DFT results

TiNbB (Cmcm) was studied in r²SCAN, where its mass per unit volume equals 6.42 g/cm3, its energy relative to competing phases equals 74 meV atom⁻¹, its cohesive energy Ec equals 6.28 eV atom⁻¹ and its Fermi-level density of states equals 0.88 per eV per atom. orthorhombic FeSeS (Pmn2_1) was studied in r2SCAN shifted to the HSE06 gap, where its static refractive index n(0) equals 3.70, its optical dielectric constant equals 13.7, its index of refraction n for 589 nm light equals 4.48, its long-wavelength refractive-index anisotropy equals 0.396, its Δn at 589 nm equals 0.662 and its lowest photon energy with direct absorption coefficient α_dir ≥ 1 μm⁻¹ equals 2.30 eV.